- intermetallic Nb8Rh [#139]: PBEsol+DMFT electronic specific-heat coefficient γ 20.412 mJ/(mol K²)